antifluorite potassium hexachloroplatinate, potassium vacancy (V_K), assuming phase equilibrium with the bulk decomposition products
functional: r²SCAN+rVV10 with HSE06 band edges
remark: further charges may be stable
formation energy (charge 0, Fermi level at VBM): 2.55 eV
formation energy (charge -1, Fermi level at VBM): 3.44 eV

non-crystalline Si0.77C0.15H0.08 (2.190 g/cm3)
functional: r²SCAN+rVV10
remark: a learned potential made the glass; this method failed its lab check; its conductivities tend to be low
κ_AF at 300 K: 0.657 W/(m K)
300 K thermal diffusivity: 0.390 mm²/s

Cs2Ac2HfSe6 (C2/m)
functional: r²SCAN+rVV10
mean atoms-in-molecules (AIM) basin volume for Cs: 39.7 Å3
mean atoms-in-molecules (AIM) basin volume for Ac: 26.1 Å3
mean atoms-in-molecules (AIM) basin volume for Hf: 13.7 Å3
mean atoms-in-molecules (AIM) basin volume for Se: 40.2 Å3

Y3Pt2CuIn3 (P-62m, hexagonal)
functional: r²SCAN
ρλ figure of merit along the worst transport axis: 24.5 ×10⁻¹⁶ Ω m²

Ba2NiPtN (P4/mmm)
functional: r²SCAN
avg. Bader charge (Ba): 1.28 e
avg. Bader charge (Ni): 0.16 e
avg. Bader charge (Pt): -1.32 e
avg. Bader charge (N): -1.40 e

RbK3Np2Se6 (C2/m, monoclinic)
functional: r²SCAN+rVV10
effective hole mass parallel to b: 0.80 m0
hole eff. mass (6° from c): 3.6 m0
hole eff. mass (6° from bc-plane normal): 13 m0

Co2ScSnO6 (R3, rhombohedral)
functional: r²SCAN+U
n-type DOS effective mass: 4.7 m0
conduction band effective density of states N_c at 300 K: 2.6e+20 cm^-3
energy offset of the next same-spin conduction band: 0.24 eV
E_CBM(opposite spin) − E_CBM: 0.21 eV
effective mass of holes: 2.9 m0
hole density-of-states effective mass: 5.3 m0

Pd4PtBi (C2/m, monoclinic)
functional: r²SCAN
remark: metallic, and in good metals electrons carry most of the heat
K/G: 4.77
speed of sound (longitudinal): 3.90 km/s
transverse sound velocity: 1.58 km/s
average speed of sound: 1.79 km/s
T_D: 209 K
κ_L,min: 0.61 W/(m K)

Cu3Au5 (Cmmm)
functional: r²SCAN
abs. cross section per particle volume (small sphere in water, 400–700 nm): 29 μm²/μm³
abs. cross section per particle volume (small sphere in water, 700–1350 nm): 1.5 μm²/μm³

TaW3N4 (P-6m2)
functional: HSE
DOS within ~0.4 eV of E_F: 0.364 states/eV per atom

HfNb2In (Imm2)
functional: r²SCAN
E_f: -0.05 eV/atom

film of tetragonal Ta5Si3(110) on hexagonal Cd(10-11)
functional: r²SCAN+rVV10
ideal work of separation (W_sep): 2.81 J m-2
shortest nearest-neighbor distance across the interface: 2.55 Å
work function difference (Ta5Si3 minus Cd): 0.211 eV

Ti4CrBi2 (I4/mcm, tetragonal)
functional: r²SCAN
E_f: -0.23 eV/atom

NiCuIn4 (P4/mmm, tetragonal), at 3 gigapascals
functional: GGA-PBEsol
calculated bandgap energy: 0.00 eV

monoclinic gallium(III) sulfide (Cc, monoclinic), magnesium-for-gallium substitution (Mg_Ga), Wyckoff 4a (0, 0.07, 0), at the chemical potential limit that most favors the defect
functional: r²SCAN with HSE06 band edges
remark: further charges may be stable
formation energy for E_F in the middle of the band gap: 0.40 eV

La5Ni11 (R3m, rhombohedral)
functional: r²SCAN
mean atomic volume: 16.1 Å³ per atom

Lu2Ti4O11 (C2/c), Ti vacancy, site 8f at 0.03 0.48 0.4
functional: HSE
transition level (2+/0) above E_v: 1.36 eV
transition level (2+/0) below E_c: 3.44 eV
acceptor level (0/−) above E_v: 1.77 eV
acceptor level (0/−) below E_c: 3.04 eV
double acceptor level (−/2−) above E_v: 2.18 eV
double acceptor level (−/2−) below E_c: 2.62 eV

GeSb2Te4 (Pbam), holes
functional: r²SCAN + spin-orbit coupling
remark: The undoped crystal's own electrons and holes change the coefficient by 10 μV/K or more up to 10¹⁸ per cm³ at 300 K, up to 10²⁰ at 600 K and up to 10²⁰ at 900 K, and the second set's often at heavier doping and lower temperature too. Those values, of which some even have their sign reversed, hang on the gap, and on giving electrons and holes the same relaxation time. r2SCAN usually makes a gap too narrow. HSE06 gives these bands a gap of 0.38 eV
highest power factor normalised by the relaxation time at 300 K: 16 ×10¹⁰ W/(m K² s)
highest power factor normalised by the relaxation time at 600 K: 32 ×10¹⁰ W/(m K² s)
highest power factor normalised by the relaxation time at 900 K: 41 ×10¹⁰ W/(m K² s)

Hf3Pd2Pb3 (P-62m, hexagonal)
functional: r²SCAN
ρ: 13.41 g/cc
mean distance to the closest neighbouring atom: 2.918 Å
lattice parameter a: 7.809 Å
length of lattice vector c: 3.212 Å
average of the 12 shortest interatomic distances from the Pb site: 3.179 Å

Rb3ScU2S6 (C2/m, monoclinic)
functional: r²SCAN+rVV10
nearest-neighbour Sc–S distance: 2.66 Å
nearest-neighbour U–S distance: 2.81 Å
nearest-neighbour Rb–S distance: 3.27 Å

palladium(II) bromide (C2/c, monoclinic)
functional: HSE
calculated smallest valence-to-conduction band separation at the same k-point: 2.32 eV
calculated band gap in the presence of spin-orbit coupling: 1.84 eV

Sc3RuPt2 (P4/mmm), (110) surface, 9.3 Å film
functional: GGA-PBEsol
remark: doubtful
DOS within ~0.2 eV of E_F: 0.492 states/eV per atom

Sr2Ni3O5 (Cmmm)
functional: mBEEF
remark: doubtful: it includes the strain energy of another functional's geometry
E_f: -1.81 eV/atom

CuBSeS (I212121)
functional: HSE
calculated smallest valence-to-conduction band separation at the same k-point: 2.58 eV
calculated band gap in the presence of spin-orbit coupling: 2.55 eV